DFT results

| Compound | Space group | Method | Result |
|---|---|---|---|
| Ca₂Zn₆Sn₃ | P6̄2m, #189 | DFT (r2SCAN) | elastic constant (C11) 110 GPa; elastic constant (C12) 49.1 GPa; elastic constant (C13) 16.9 GPa; elastic constant (C33) 101 GPa; elastic constant (C44) 14.1 GPa |
| Li₂CaCeF₈ | I4̄, #82 | DFT (r2SCAN) | elastic constant (C11) 108 GPa; elastic constant (C12) 50.7 GPa; elastic constant (C13) 53.5 GPa; elastic constant (C33) 139 GPa; elastic constant (C44) 32.2 GPa; elastic constant (C66) 19.2 GPa |